Computed values

PET-OMAD-S+D3(BJ) (machine-learned potential) run on ordered Cd0.5Zn0.5S [P-4m2, No. 115], +1.2% (001) biaxial strain finished: lowest optical phonon at the zone centre (negative if imaginary) = 67.44 cm⁻¹